First-principles data

C1 I2 Sc2 [No. 166], initially C2/m; HSEsol (remark: doubtful: it includes the strain energy of another functional's geometry); relative energy vs. the P-3m1 polymorph: -0.88 meV per atom